- C11b NbSi₂ (space group No. 139): r2SCAN unit cell volume 87.90 Å³, number of formula units Z 2, volume per atom 14.65 Å³
- LuO₅ScZr (space group No. 9): r2SCAN unit cell volume 420.2 Å³, number of atoms in the cell 32
- ordered In₀.₂₅Al₀.₇₅Se (space group No. 186): HSE06+D3(BJ) unit cell volume 396.5 Å³, number of atoms in the cell 16, volume per atom 24.78 Å³
- Co₃Fe₄Ni (space group No. 47): r2SCAN unit cell volume (Z = 1) 91.26 Å³
- CoO₂Rb (space group No. 194): PBEsol unit cell volume (Z = 2) 93.86 Å³, volume per atom 11.73 Å³
- AuClS₂ (space group No. 20): r2SCAN+D4 unit cell volume 394.2 Å³, number of formula units Z 4
- SY₂ (space group No. 129): r2SCAN unit cell volume (Z = 2) 154.9 Å³
- FeLiMg₂O₄ (space group No. 31): r2SCAN+U+rVV10 unit cell volume 182.6 Å³, number of formula units Z 2
- RbKZn2P2 (space group P-3m1): optB86b-vdW unit cell volume (6 atoms) 149.9 Å³
- Zn6NAsBi2 (space group Fm-3m): PBEsol unit cell volume (Z = 4) 744.1 Å³, volume per atom 18.60 Å³
- FeSn(BO3)2 (space group R-3): r2SCAN+U unit cell volume (hexagonal axes, Z = 3) 296.1 Å³
- Cs2ScBr5 (space group P4/mmm): r2SCAN unit cell volume 327.2 Å³, number of atoms in the cell 8